[BLYP] Ta2AlC MAX phase [P63/mmc]: volume of the unit cell = 119.2 Å³, number of atoms in the cell = 8